With r²SCAN+U, we obtain for F9Ni2Ra2Rb in R3m, no. 160 an rms vibrational amplitude of fluorine in the c direction at 298 K of 0.114 Å and an rms vibrational amplitude of fluorine in a direction perpendicular to c at 298 K of 0.114 Å. With r²SCAN with HSE06 band edges, we obtain for a Ni-on-Ti substitution in layered perovskite Ca3O7Ti2 (in the growth limit that most favours this defect) a defect formation energy at mid-gap of 0.47 eV. With r²SCAN+rVV10, we obtain for a-Te63Sb23As7Ge7 (remark: a learned potential made the glass; this method failed its lab check; its conductivities tend to be low) a thermal conductivity (Allen-Feldman, 100 K) of 0.141 W/(m K), a thermal conductivity (Allen-Feldman, 150 K) of 0.147 W/(m K), a thermal conductivity (Allen-Feldman, 200 K) of 0.149 W/(m K), a thermal conductivity (Allen-Feldman, 250 K) of 0.150 W/(m K), a thermal conductivity (Allen-Feldman, 400 K) of 0.151 W/(m K) and a thermal conductivity (Allen-Feldman, 500 K) of 0.151 W/(m K). Calculations on MoSe2Te2W in P3m1, no. 156 with r²SCAN+rVV10 yield an electron band mass of 0.71 mₑ. Calculations on AgCsO6P2 in P21/c, no. 14 with r2SCAN yield a band-gap shift per unit pressure of 9.0 meV/GPa, a calculated band-gap deformation potential dE_g/d ln V of -0.32 eV, a calculated dE_g^dir/d ln V of -0.27 eV and a bulk modulus under hydrostatic loading of 35.3 GPa. Calculations on ordered CaMg0.5Zn0.5 in Fm-3m, no. 225 with r2SCAN yield a ΔH_f of -0.11 eV/atom. With r2SCAN, we obtain for AlFe4Ti3 in P4/mmm, no. 123 a free-carrier plasma frequency of 3.83 eV, a root-mean-square Fermi velocity of 4.65 ×10⁵ m/s, a product of electrical resistivity ρ and carrier mean free path λ of 16.3 ×10⁻¹⁶ Ω m², a plasma frequency along the direction where it is lowest of 2.89 eV, a plasma frequency along the direction where it is highest of 4.22 eV and a ρ_0λ along the best axis of 13.7 ×10⁻¹⁶ Ω m². Calculations on the 193Ir Mössbauer spectrum of CeIn2Ir in Cmcm, no. 63 with r2SCAN yield a δ_IS (Ir, rel. to Ir metal) of 0.41 mm/s. Calculations on Ca2PtSe in R-3m, no. 166 (keeping the Ba2PtSe lattice) with HSE06 yield a calculated E_g (direct) of 1.523 eV. Calculations on Te replacing Ga in InGaZnO4 glass (avg. over sites) with HSE06 (remark: this method failed its lab check; a learned potential made the glass) yield an effective correlation energy U_eff at q = +2 of -0.88 eV. With r²SCAN+rVV10, we obtain for a-Se58Sb24As18 (remark: a learned potential made the glass; its conductivities tend to be high) an amorphous limit of thermal conductivity (Cahill–Pohl) at 300 K of 0.25 W/(m K), a Cahill-Pohl lower limit to the thermal conductivity at high T of 0.26 W/(m K), a longitudinal speed of sound of 2.17 km s⁻¹ and a transverse sound speed c_T of 1.14 km s⁻¹. With EAM (force field), we obtain for FeTi4 in I4/m, no. 87 ((001) plane strained biaxially by -0.8%) a lowest optical phonon frequency at Γ (imaginary shown as negative) of 140.7 cm^-1. With r2SCAN, we obtain for the (11-20) surface of PtRu in R-3m, no. 166 (8.1 Å slab) a calculated electronic band gap of 0.00 eV. With r2SCAN, we obtain for AuBaO2 in C2/m, no. 12 (absolute temperature 300 K) a median phonon group velocity (heat-carrying modes, κ_max direction) of 1.6 km s⁻¹ and a median relaxation time of heat-carrying phonons along the highest-κ direction of 6.0 ps. With r2SCAN, we obtain for Au3In5La2 in Cmc21, no. 36 a total magnetic moment per atom of 0.00 Bohr magnetons per atom. With HSE06, we obtain for the (100) surface of Pt2SnY2 in P4/mbm, no. 127 (11.4 Å slab) (remark: doubtful: it includes the strain energy of another functional's geometry) a surface energy per unit area of 1.40 J/m².